DFT results

| Formula | Space group | Case | Theory | Remark | Result |
|---|---|---|---|---|---|
| SrMn3P4O14 | P21/c | - | r²SCAN+U | - | vibrational free energy F_vib at T = 50 K 88 meV per atom; vibrational free energy F_vib at T = 100 K 86 meV per atom; vibrational free energy F_vib at T = 200 K 78 meV per atom; vibrational free energy F_vib at T = 298 K 63 meV per atom; vibrational free energy F_vib at T = 600 K -15 meV per atom; vibrational free energy F_vib at T = 1000 K -169 meV per atom |
| HfGeAs | P4/nmm | - | DFT (r2SCAN) | - | CIE L* 74; a* value -3; CIE 1976 b* coordinate -1; C*_ab 3 |
| Hf2NiSi2 | C2/m | - | DFT (r2SCAN) | - | C44 118 GPa; C55 102 GPa; C66 110 GPa; C15 -13.2 GPa; C25 15.1 GPa; C35 9.4 GPa |
| orthorhombic perovskite OsCaO3(010) slab | - | - | DFT (r2SCAN) | - | H adsorption energy (r2SCAN) -0.81 eV; CH3 adsorption energy (r2SCAN) -0.30 eV; r2SCAN adsorption energy of H relative to that of CH3 -0.50 eV |
| SnSF2 | P1 | - | r²SCAN+rVV10 | - | magnetization M 0.00 μB/atom |
| MgTi2O10P2 | Fdd2 | - | DFT (r2SCAN) | - | DOS effective mass m_d* of the conduction band 18 m0; CB effective density of states at 300 K 2e+21 cm^-3; spacing of the two lowest CBs 0.00 eV; hole effective mass m_p* 3.6 m0; valence band DOS mass 8.5 m0; VB effective density of states at 300 K 6.3e+20 cm^-3 |
| Fr2KInBi2 | Ibam | - | r²SCAN+rVV10 | - | energy above the convex hull 0.0 meV per atom; crystal density 6.25 g/cm³; energy of formation including the spin-orbit interaction -0.527 eV atom⁻¹ |
| GaAlP2 | R3m | at 4.5 GPa | DFT-PBEsol | - | mean atomic volume 19.3 A^3/atom |
| Al2Ni3In | R-3m | - | hybrid DFT (HSE06) | - | calculated band gap 0.00 eV |
| MgIn3O | Pm-3m | - | N12 | without LO-TO splitting | highest Γ-point phonon frequency 163 cm-1 |
| Li8TaNb7O24 | R3 | W on Ta's site | DD-RSH-CAM | - | emission FWHM at 300 K for hole capture in charge state 0 0.79 eV |
| Sn2InK2Cl7 | Imm2 | - | r²SCAN+rVV10 | - | band center ε_5s − E_VBM of occupied Sn states -5.11 eV; per-atom electron population of the occupied Sn(5p) states 1.4; per-atom electron population of the occupied Cl(3p) states 5.5; band center ε_3p − E_VBM of occupied Cl states -2.96 eV |
| LiCdCoF6 | C2/c | - | hybrid DFT (HSE06) | - | calculated minimum direct band gap 3.94 eV |
| Ta3RuS6 | P6322 | - | DFT (r2SCAN) | - | imaginary dielectric function ε_2 (interband only) at 0.5 eV 11; imaginary dielectric function ε_2 (interband only) at 0.75 eV 9.3; imaginary dielectric function ε_2 (interband only) at 1 eV 16; imaginary dielectric function ε_2 (interband only) at 1.25 eV 16; imaginary dielectric function ε_2 (interband only) at 1.5 eV 14; imaginary dielectric function ε_2 (interband only) at 2 eV 9.0 |
| CdAl3B4O12 | R32 | - | DFT (r2SCAN) | - | free-carrier plasma frequency 0.62 eV; rms electron group velocity at E_F 1.17 ×10⁵ m/s; figure of merit ρ_0λ 160 ×10⁻¹⁶ Ω m²; minimum unscreened plasma frequency 0.24 eV; maximum Drude plasma frequency 0.74 eV; ρ × λ (best axis) 115 ×10⁻¹⁶ Ω m² |
| ZrMg2Dy4GeO12 | P-1 | gap: G0W0 | G0W0 from r²SCAN | 4f levels left out | calculated smallest direct gap from G₀W₀, neglecting the electron–hole interaction 7.04 eV |
| Al4Co2Fe | I4/mmm | - | DFT (r2SCAN) | - | average Bader charge of Fe -2.45 e; average Bader charge of Co -2.20 e; average Bader charge of Al 1.71 e |
| Sm2BiO2 | I4/mmm | - | DFT (r2SCAN) | has imaginary modes; without LO-TO splitting | highest Γ-point phonon frequency 515 cm-1 |
| Ca2Ni4AgSb3 | P-4m2 | - | DFT (r2SCAN) | - | mean atomic volume 19.1 A^3/atom |
| PtRh2Mn3 | P-3m1 | - | DFT (r2SCAN) | - | calculated E_g^SOC 0.00 eV |
| CdZn2MgS2Se2 | Pm | - | hybrid DFT (HSE06) | - | heat of formation -1.00 eV atom⁻¹ |
| Ru2NdO5 | Pnma | - | DFT (r2SCAN) | - | crystal density 7.69 g/cm³; energy relative to competing phases 36 meV per atom; density of states at the Fermi energy 0.19 per eV per atom |
| AuLa4Br5(010) slab | C2/m | slab thickness = 4.1 Å | HSEsol | - | surface IP 2.77 eV |
| CaGe2O5 | Pbam | interstitial oxygen | hybrid DFT (HSE06) | further charges may be stable | ε(0/+) − E_v 1.21 eV; E_c − ε(0/+) 3.67 eV; ε(-/0) − E_v 3.06 eV; E_c − ε(-/0) 1.82 eV; ε(2-/-) − E_v 3.07 eV; E_c − ε(2-/-) 1.81 eV |